Mg6SnO8 (Fm-3m), Mg vacancy / r2SCAN with HSE06 band edges (remark: The perfect crystal gains by a distortion that a defect or a carrier set off in another calculation, so it is probably unstable at 0 K, and these numbers are for the undistorted form) / PL band width W(300 K) for electron capture by the -1 state 0.72 eV
tetragonal CuNdSb2 (P4/nmm, #129) / r2SCAN (remark: 4f moments left out) / magnetic moment 0.00 μB per atom
tetragonal CoMnYC2 (I-4m2, #119) / r2SCAN / intensity reflection coefficient at 450 nm 41 % / intensity reflection coefficient at 550 nm 50 % / intensity reflection coefficient at 633 nm 52 % / intensity reflection coefficient at 650 nm 52 %
tetragonal GaCu2AuS4 (I-42m, #121), (001) in-plane biaxial strain of -2% / r2SCAN / average volume per atom 18.9 Å³/atom
tetragonal Al3CuLa4 (P4/mmm, #123) / r2SCAN / zz component of the Cu electric-field-gradient tensor in its principal axis system -1.34 ×10²¹ V/m² / ηQ(Cu) 0.00 / modulus of the copper nuclear quadrupole coupling e²Qq/h 7.13 MHz / highest ν_NQR(Cu) 3.56 MHz
orthorhombic Ta2SrRaO7 (Immm, #71) / r2SCAN / electron density-of-states effective mass 1.2 m0 / NC (300 K) 3.5e+19 per cm³ / energy offset of the second conduction band from the first 0.10 eV / mh* 2.6 m0 / density of states effective mass of holes 5.2 m0 / effective density of states in the valence band at 300 K 3e+20 per cm³
TiAl(101)/BiAlO3(11-20) / r2SCAN+rVV10 / minimum distance across the interface d_min 1.81 Å
orthorhombic Ta3N5 (Cmcm, #63), H in an interstitial position (H_i) / HSE06 / (+/0) level relative to the valence band maximum 2.24 eV / (+/0) level's depth below the conduction band minimum 0.00 eV